{"formula": "FeTi2O5", "sg": "Cmcm", "case": "at 300 K", "xc": "r2SCAN+U", "lattice thermal conductivity (κl) along [100] [W m-1 K-1]": 8.3, "κL,b [W m-1 K-1]": 7.5, "c-axis phonon thermal conductivity kph [W m-1 K-1]": 7.4}
{"formula": "Si2N2O", "sg": "Cmc2_1", "case": "H(i)-O(N)", "xc": "HSE06 hybrid DFT", "remark": "the host may rearrange around O_N–H_i(-2)", "defect magnetic moment μ in the q = -2 state [μ_B]": 0}
{"formula": "ScRh2Zn", "sg": "P4/mmm", "xc": "r2SCAN meta-GGA", "R at λ = 450 nm [%]": 42, "R at λ = 550 nm [%]": 50, "R at λ = 633 nm [%]": 53, "R at λ = 650 nm [%]": 54}
{"formula": "Tl4WO5", "sg": "I4", "xc": "SevenNet-l3i5 (machine-learned potential)", "remark": "doubtful", "bulk modulus B0 [GPa]": 28}
{"formula": "LiVTe2", "sg": "C2/m", "case": "double counting: fixed, bands: pbesol, kelvin: 600", "xc": "PBEsol+DMFT at 600 K with a fixed double counting", "magnetic-ion character at the poorer band edge in DMFT, set to 0 if gapless or if a wide band determines the gap [%]": 0.00}
{"formula": "YbFe2Si2", "sg": "I4/mmm", "xc": "r2SCAN meta-GGA", "elastic stiffness constant C11 [GPa]": 133, "elastic stiffness constant C12 [GPa]": 105, "elastic stiffness constant C13 [GPa]": 62.2, "elastic stiffness constant C33 [GPa]": 216, "elastic stiffness constant C44 [GPa]": 76.9, "elastic stiffness constant C66 [GPa]": 84.1}
{"formula": "TiNb2Cu", "sg": "P4/nmm", "xc": "r2SCAN with the coupling to phonons", "Sommerfeld constant from r2SCAN with any spin-orbit coupling correction included [mJ/(mol K²)]": 18.95}
{"formula": "La4Cu2In5", "sg": "P2/m", "xc": "r2SCAN meta-GGA", "formation enthalpy [eV/atom]": -0.5}
{"formula": "C24H37AuCl4O10", "sg": "P-1", "xc": "r2SCAN+rVV10 shifted to the HSE06 gap", "calculated blueshift of the absorption onset from the bandgap [eV]": 1.40, "direct absorption onset at α = 10 μm⁻¹ [eV]": 4.72, "coefficient of direct absorption for 589 nm light [per μm]": 0.12, "η_max of an ideal 0.5 μm thick solar cell (direct transitions only) [%]": 6.4}
{"formula": "CaAuSi", "sg": "P4/nmm", "xc": "DFT (PBEsol)", "mean atomic volume [Å³ per atom]": 21}
{"formula": "Ca3PtGa3Ge2", "sg": "P-62m", "xc": "r2SCAN meta-GGA", "Ga quadrupolar coupling magnitude [MHz]": 28.3, "highest Ga NQR frequency [MHz]": 14.4, "EFG tensor eigenvalue Vzz for Ge [×10²¹ V/m²]": -17.1, "EFG asymmetry (Ge)": 0.00, "Ge quadrupolar coupling magnitude [MHz]": 81.1, "highest Ge NQR frequency [MHz]": 13.5}
{"formula": "Tl3InO3", "sg": "P21/m", "xc": "r2SCAN+rVV10", "B/G ratio": 1.87, "longitudinal wave speed cL [km/s]": 2.28, "transverse sound velocity [km/s]": 1.27, "average sound velocity [km/s]": 1.42, "Debye temperature θD [K]": 159, "minimum phonon thermal conductivity [W m-1 K-1]": 0.38}